DFT results

DFT-HSE06 gives F on N's site in amorphous Hf2Si2O5N2 (mean over sites, Fermi level at the valence band's top, against F2 molecules and N2 molecules) (remark: this method failed its lab check in oxides; a learned potential made the glass; the carrier often lies away from the defect) a formation energy of the -1 charge state of 2.89 eV.